Computed values

Crystal  Symmetry  System  Functional  Result  experiment
Po6 Rb2 Tl1  I4/mmm  -  r2SCAN+rVV10  magnetic moment 0.00 μB/atom  -
Ba1 Ga3 Sn1  I4mm  -  DFT (r2SCAN)  density 6.19 g/cm³; energy above competing phases 18 meV/atom; cohesive energy 3.23 eV/atom; states at Fermi level 0.23 per eV per atom  -
wurtzite InN  P63mc  -1.2% biaxial strain in the (0001) plane  DFT-PBEsol  calculated band gap 0.00 eV  unstrained InN (P63mc): band gap = 0.69 eV
PaTc2Sb  Fm-3m  -  DFT (r2SCAN)  formation energy -0.24 eV/atom  -